Computed values

compound  symmetry  case  method  remark  result  observed
NaPSe2  R-3m  -  rMGGAC  -  conduction-band effective mass 0.20 m₀  -
Ag2 F6 Fe1  P4₂/mnm  -  r2SCAN+U  -  saturation magnetization 0.37 T; spin polarization P at the Fermi energy 100 %  -
Hg2 Se4 Si1  I4̄2m  temperature: 300, mass of: Hg, mass: 65.4  Boltzmann equation in r2SCAN, with Hg's mass set to 65.4  -  relative coherence contribution to the lattice thermal conductivity at room temperature (BTE, r2SCAN, one element's mass changed) 12.54 %; four-phonon contribution to the total scattering rate of heat-carrying phonons at room temperature with one element's mass modified (BTE, r2SCAN) 24.5 %; phonon mean free path at 50% cumulative lattice thermal conductivity at room temperature (BTE, r2SCAN, one element's mass changed) 42.0 nm; κL along a at room temperature (BTE, r2SCAN, one element's mass modified) 0.97 W m-1 K-1; b-axis lattice thermal conductivity at room temperature (BTE, r2SCAN) with the atomic mass of one element changed 0.97 W m-1 K-1; lattice thermal conductivity along the c axis at room temperature (BTE, r2SCAN, one element's mass modified) 1.24 W m-1 K-1  -
Sb2F7  P21/m  (011) surface, ending in half a plane of F over half a plane of F and F  r2SCAN+rVV10  -  computed forbidden gap width at the crystal surface 4.47 eV  -
Cu3 La3 Sb4  I4̄3d  Sb self-interstitial (Sbᵢ)  r2SCAN with HSE06 band edges  -  (0/+) CTL above the VBM 0.53 eV; (0/+) CTL below the CBM 0.01 eV  -
As4 Cd1 Ge2 Mg1  I4̄  Ge-on-Mg antisite defect (Ge_Mg), optimal growth conditions for forming the defect  r2SCAN+rVV10 with HSE06 band edges  -  formation energy (EF = Eg/2) 1.01 eV  -
La3 S7 Sc2  C2/m  -  DFT (r2SCAN)  -  principal EFG component Vzz at the Sc site -2.55 ×10²¹ V/m²; asymmetry parameter of the electric field gradient at Sc 0.06; magnitude of e²qQ/h at the Sc site 13.6 MHz; highest Sc NQR frequency 2.90 MHz  -
Ga2 O3 Pd1  P1̄  -  DFT (r2SCAN)  the magnetic order is undecided  largest local moment 0.44 μ_B; saturation magnetization 0.06 T; magnitude of the spin polarization at the Fermi level 59 %; magnetic energy difference ΔE = E_other − EFM (lowest-energy other order) 0.0 meV per magnetic atom  -
Ca2Sb2O7  Fd-3m  -  HISS  -  computed widest band gap in the vicinity of the Fermi level 2.336 eV; computed energy of the lowest unoccupied state relative to the highest occupied state 2.336 eV  Ca2Sb2O7 (weberite, Imma): band gap = 3.9 eV
hexagonal boron nitride  -  Be–Mg defect pair (Be_B–Mg_B)  hybrid DFT (HSE06)  Be_B–Mg_B(0) has rearranged away from the named sites  complex binding energy (positive means attraction) for Be_B′ + Mg_B• -> (Be_B–Mg_B)× 1.41 eV  -
Pt2SnSe3  P-3m1  -  DFT (r2SCAN)  -  nearest-neighbour bond length d(Pt–Se) 2.49 Å; nearest-neighbour bond length d(Pt–Sn) 2.79 Å  -
Ni27 Sc1 Si26  Pm3̄m  (210) surface plane, spin polarization neglected  DFT (r2SCAN)  perhaps lowered by a distortion  surface energy σ 0.74 J/m2  -
La1 Ni5 Si3  Cmcm  -  DFT (r2SCAN)  -  imaginary part of the interband dielectric function at 0.5 eV 71; imaginary part of the interband dielectric function at 0.75 eV 46; imaginary part of the interband dielectric function at 1 eV 39; imaginary part of the interband dielectric function at 1.25 eV 29; imaginary part of the interband dielectric function at 1.5 eV 26; imaginary part of the interband dielectric function at 2 eV 17  -
Fm3̄m Co₂MnSi(110) contact on P4̄m2 AlInP₂(100) [zincblende (110)]  -  -  r2SCAN+rVV10 with HSE06 band edges  this method failed a lab check: a barrier's change between two metals on one substrate  n-type barrier height 0.66 eV; p-type barrier height 1.52 eV  -
melt-quenched amorphous Sb₄₇Se₃₃Te₂₀  -  -  DFT (r2SCAN)  a learned potential made the glass  zero-frequency dielectric constant 44.133  -
Ba11 Sr3  Immm  -  DFT (r2SCAN)  -  number of 5p electrons per barium atom in filled states 6.0; centroid of the occupied Ba 5p PDOS (EF = 0) -14.74 eV  -
Cr1 Mo2 N4 Ru1  P3m1  (112̄0) surface plane, 4.2 Å thick  DFT (r2SCAN)  -  mean density of states in a window of roughly ±0.2 eV centred on EF 0.559 states/eV per atom  -
Ba1 Sr1 Te2  R3̄m  conduction electrons  r2SCAN + SOC  -  600 K Seebeck coefficient when doped to 1e+18 carriers per cubic centimeter -577 μV K⁻¹; 600 K Seebeck coefficient when doped to 1e+19 carriers per cubic centimeter -379 μV K⁻¹; 600 K Seebeck coefficient when doped to 1e+20 carriers per cubic centimeter -191 μV K⁻¹; 600 K Seebeck coefficient when doped to 1e+21 carriers per cubic centimeter -59 μV K⁻¹  -
Cl6 Cs2 Eu1 Rb1  R3̄m  -  hybrid DFT (HSE06)  -  computed energy band gap 2.70 eV  -
Li2HgInF8  I-4m2  -  hybrid DFT (HSE06)  -  computed lowest direct bandgap 1.98 eV; computed SOC-corrected band gap 1.96 eV  -
HfV2O7  Pa-3  interstitial O  r2SCAN with HSE06 band edges  -  N_unpaired (q = +2) 0.00; N_unpaired (q = +1) 1; N_unpaired (q = 0) 0.00; N_unpaired (q = -2) 0.00  -
Cs2Hg6S7  P42nm  on the r2SCAN+rVV10 structure  CAM-B3LYP  -  computed lowest direct bandgap 4.01 eV  band gap = 1.63 eV (tetragonal)
As1 Bi1 Te1  Pnma  -  AM05  doubtful: the gap is so narrow that the bands may be crossed or inverted  computed energy band gap 0.12 eV  -
AgAl  Fd-3m  (001) surface, 6.0 Å film  DFT-LDA  -  surface energy σ 1.25 J/m2  -